Simulation summary

## hexagonal La₃PdAg₂In₃ (space group P6̄2m, no. 189), (112̄1) face
PET-MAD, on structures that it relaxed and DFT didn't results
remark: on the LaAg side of (11−21), nearest to Ag and La
dissociation barrier of adsorbed N₂ (MLIP, on MLIP-relaxed structures): 0.93 eV
transition-state energy E_TS for dissociative adsorption of N₂ (ML force field for both relaxation and energies): -0.36 eV